Crystal, Symmetry, System, Theory, Result
K2AlF6, P-3m1, -, HSE06 hybrid DFT, density of states within about 0.2 eV of the Fermi energy 0.982 states/eV per atom
Ta4Nb5, I4/mmm, -, DFT-LDA, density of states within about 0.2 eV of the Fermi energy 1.409 states/eV per atom
Ni6Zn2C, Fm-3m, -, HSE06 hybrid DFT, density of states within about 0.2 eV of the Fermi energy 0.098 states/eV per atom; isotropic shear modulus μ (Hill approximation) 84.74 GPa; Young's modulus (Voigt–Reuss–Hill average) 221.7 GPa; elastic stiffness constant C11 269.7 GPa; elastic stiffness constant C12 154.4 GPa; elastic stiffness constant C44 109.8 GPa
MgAu2ZnSn, P3m1, on the lattice of MgAu2ZnAl, vdW-DF3-opt1, density of states within about 0.2 eV of the Fermi energy 0.187 states/eV per atom
Nb8Ag, I4/mmm, -0.5% (001) biaxial strain, MVS, density of states within about 0.2 eV of the Fermi energy 0.929 states/eV per atom
Li2Zn3, P-3m1, -, SOGGA, density of states within about 0.2 eV of the Fermi energy 0.378 states/eV per atom
HgScAu2Si2, P-6m2, -, SCAN, density of states within about 0.2 eV of the Fermi energy 0.302 states/eV per atom
ZrPd7As2, I4/mmm, -, r2SCAN meta-GGA, density of states within about 0.2 eV of the Fermi energy 0.410 states/eV per atom
CaLa2GeN, P4/mmm, lattice fixed to that of CaLa2SnN, revTPSS, density of states within about 0.2 eV of the Fermi energy 0.474 states/eV per atom
TiNbV2N4, P3m1, -, HSE06 hybrid DFT, density of states within about 0.2 eV of the Fermi energy 0.320 states/eV per atom
rammelsbergite (nickel diarsenide), -, -, WC, density of states within about 0.2 eV of the Fermi energy 0.394 states/eV per atom
Pd2NiTe2, Ibam, "(010) slab, t_film = 5.6 Å", HSE06 hybrid DFT, density of states within about 0.2 eV of the Fermi energy 0.473 states/eV per atom
Ir2VAl, Fm-3m, -, r2SCAN meta-GGA, density of states within about 0.2 eV of the Fermi energy 0.840 states/eV per atom; mean Fermi speed 1.542 10⁵ m/s; spin polarization ratio near the Fermi energy 94.42 %; largest local magnetic moment (spin contribution) 1.576 Bohr magnetons
LaRh6In5, Cmmm, "(010) slab, t_film = 13.6 Å", r2SCAN meta-GGA, density of states within about 0.2 eV of the Fermi energy 0.512 states/eV per atom
HfAgZn, P-62m, "(10-10) slab, t_film = 13.4 Å", BEEF-vdW, density of states within about 0.2 eV of the Fermi energy 0.776 states/eV per atom
FeCo2Ge, P4/mmm, -, r2SCAN meta-GGA, density of states within about 0.2 eV of the Fermi energy 0.285 states/eV per atom; mean Fermi speed 5.577 10⁵ m/s; spin polarization ratio near the Fermi energy 16.11 %; largest local magnetic moment (spin contribution) 3.029 Bohr magnetons